Crystal  Symmetry  Theory  Result
Mo2Hf2C3  R-3m, #166  PBEsol  unit-cell volume (hexagonal axes, Z = 3) 260.6 Å³; volume per atom 12.41 Å³
KSbO2  Pbcm, #57  r2SCAN+rVV10  unit-cell volume (Z = 4) 317.4 Å³
Sb4NCl  P3m1  optB88-vdW  unit-cell volume (12 atoms) 312.2 Å³; volume per atom 26.02 Å³
BiBa4Te2Br  I4/mmm, #139  HSE06  unit-cell volume 697.4 Å³; number of atoms in the cell 16
Mo2W  Fmmm, #69  revPBE  unit-cell volume 193.5 Å³; number of atoms in the cell 12
Br  C2/m  PET-OMat-S+D3(BJ) (machine-learned potential)  unit-cell volume (4 atoms) 132.3 Å³
AlHfAu2  Fm-3m, #225  revPBE  unit-cell volume (Z = 4) 294.9 Å³
NbCu3Se3Te  R3m, #160  r2SCAN+D3(BJ)-ATM  unit-cell volume (hexagonal axes) 553.9 Å³; number of atoms in the cell 24; volume per atom 23.08 Å³
SnGeSe4  P-3m1, #164  rVV10  unit-cell volume 151.0 Å³; number of formula units Z 1; volume per atom 25.17 Å³
o-MAX AlMo2TiC2  -  HSE06  unit-cell volume 142.4 Å³; number of formula units Z 2; volume per atom 11.87 Å³
WCl6  P-31m, #162  r2SCAN+rVV10  unit-cell volume (7 atoms) 175.3 Å³
Pb2STe  P3m1, #156  PET-MAD-S 1.6 (machine-learned potential)  unit-cell volume 127.1 Å³; number of formula units Z 1
CuPdCo  P4/nmm, #129  r²SCAN  unit-cell volume (6 atoms) 75.66 Å³
NiIrNb6  Pm-3, #200  SCAN  unit-cell volume 133.7 Å³; number of atoms in the cell 8
ZnHgMg2Te4  P3m1, #156  PBEsol+D3(BJ)  unit-cell volume (8 atoms) 248.7 Å³; volume per atom 31.08 Å³
ScSrPO  Pmc21, #26  PBEsol  unit-cell volume (8 atoms) 184.4 Å³; volume per atom 23.04 Å³